{"compound": "TiNb2", "space_group": "I4/mmm, no. 139", "method": "PBEsol", "remark": "doubtful: it relaxed to a cell whose proportions differ from the given one's by over 8%", "conventional cell volume [Å³]": 102.7, "number of atoms in the cell": 6}
{"compound": "HfZr2S6", "space_group": "P-3m1, no. 164", "method": "PBEsol", "conventional cell volume (9 atoms) [Å³]": 165.1, "volume per atom [Å³]": 18.34}
{"compound": "Ho3BiN", "space_group": "Pm-3m, no. 221", "method": "r2SCAN", "conventional cell volume [Å³]": 108.9, "number of formula units Z": 1}
{"compound": "CsPbBiCl6", "space_group": "P312, no. 149", "method": "r2SCAN", "conventional cell volume (9 atoms) [Å³]": 354.7}
{"compound": "SrSn2O3", "space_group": "Pnma, no. 62", "method": "HSE06+D3", "conventional cell volume [Å³]": 449.8, "number of atoms in the cell": 24, "volume per atom [Å³]": 18.74}
{"compound": "LuGeNO2", "space_group": "Imma, no. 74", "method": "PBEsol", "conventional cell volume (20 atoms) [Å³]": 210.9, "volume per atom [Å³]": 10.55}
{"compound": "Ca4P2HI", "space_group": "R-3m, no. 166", "method": "r2SCAN", "conventional cell volume (hexagonal axes) [Å³]": 616.2, "number of formula units Z": 3, "volume per atom [Å³]": 25.67}
{"compound": "half-Heusler yttrium platinum antimonide", "method": "TM", "conventional cell volume [Å³]": 279.2, "number of atoms in the cell": 12}
{"compound": "fcc copper", "method": "EAM (force field)", "conventional cell volume [Å³]": 47.24, "number of atoms in the cell": 4, "volume per atom [Å³]": 11.81}
{"compound": "InScN2", "space_group": "P-4m2, no. 115", "method": "LDA", "conventional cell volume [Å³]": 58.28, "number of formula units Z": 1}
{"compound": "WPt3", "space_group": "P63/mmc, no. 194", "method": "PBEsol", "conventional cell volume [Å³]": 120.6, "number of formula units Z": 2}
{"compound": "VO2Br", "space_group": "P4/mmm", "method": "MACE-MPA-0 (machine-learned potential)", "conventional cell volume [Å³]": 72.17, "number of atoms in the cell": 4}
{"compound": "CdSc2O4", "space_group": "P-42m, no. 111", "method": "HSE06", "conventional cell volume [Å³]": 116.9, "number of atoms in the cell": 7}
{"compound": "La3Co2Si2N3", "space_group": "I4/mmm, no. 139", "method": "r2SCAN", "conventional cell volume (Z = 2) [Å³]": 316.0, "volume per atom [Å³]": 15.80}
{"compound": "wurtzite ZnSe", "space_group": "P63mc", "method": "PBE+D3(BJ)", "conventional cell volume [Å³]": 91.55, "number of formula units Z": 2}
{"compound": "BN", "space_group": "F-43m", "method": "LDA", "conventional cell volume (8 atoms) [Å³]": 45.95}
{"compound": "UFeGa", "space_group": "P-62m, no. 189", "method": "LDA", "remark": "doubtful", "conventional cell volume (Z = 3) [Å³]": 136.4}
{"compound": "Au2Cu3In", "space_group": "P-62m", "method": "LDA", "conventional cell volume [Å³]": 86.88, "number of formula units Z": 1}
{"compound": "ZrTiN2", "space_group": "P4/mmm, no. 123", "method": "SevenNet-0 (machine-learned potential)", "conventional cell volume [Å³]": 44.40, "number of atoms in the cell": 4, "volume per atom [Å³]": 11.10}
{"compound": "portlandite CaH2O2", "method": "SevenNet-0+D3(BJ) (machine-learned potential)", "conventional cell volume [Å³]": 52.97, "number of atoms in the cell": 5}
{"compound": "Ni2AlSi2Ge", "space_group": "P21, no. 4", "method": "PBEsol", "conventional cell volume (12 atoms) [Å³]": 159.5, "volume per atom [Å³]": 13.29}
{"compound": "BaHSI", "space_group": "P63mc, no. 186", "method": "PET-OMAD-S (machine-learned potential)", "conventional cell volume [Å³]": 260.3, "number of atoms in the cell": 8}
{"compound": "TlSbSiSe4", "space_group": "P21/m, no. 11", "method": "r2SCAN+rVV10", "conventional cell volume (Z = 2) [Å³]": 387.4, "volume per atom [Å³]": 27.67}
{"compound": "TaWMo4", "space_group": "Cmmm, no. 65", "method": "PET-OMat-S (machine-learned potential)", "conventional cell volume (Z = 2) [Å³]": 194.3}
{"compound": "Hf2Sn", "space_group": "I4/mmm", "method": "vdW-DF3-opt1", "conventional cell volume (6 atoms) [Å³]": 127.2}
{"compound": "ScAl2BN4", "space_group": "Pm, no. 6", "method": "PET-MAD-S 1.6 (machine-learned potential)", "conventional cell volume [Å³]": 81.82, "number of formula units Z": 1}
{"compound": "CuCoF6", "space_group": "R-3, no. 148", "method": "r2SCAN", "conventional cell volume (hexagonal axes, 24 atoms) [Å³]": 253.9}
{"compound": "IrAg", "space_group": "Cmmm", "method": "PBEsol", "conventional cell volume (Z = 2) [Å³]": 61.45, "volume per atom [Å³]": 15.36}
{"compound": "Be3HgTeS3", "space_group": "R3m, no. 160", "method": "PBEsol", "conventional cell volume (hexagonal axes, Z = 3) [Å³]": 445.2}
{"compound": "cubic dititanium carbide", "method": "r2SCAN", "conventional cell volume [Å³]": 640.8, "number of atoms in the cell": 48}
{"compound": "L12 TiPt3", "space_group": "Pm-3m", "method": "optB88-vdW", "conventional cell volume (4 atoms) [Å³]": 61.86}
{"compound": "Fr3Hg2F9", "space_group": "P-3m1, no. 164", "method": "r2SCAN", "conventional cell volume (14 atoms) [Å³]": 297.6}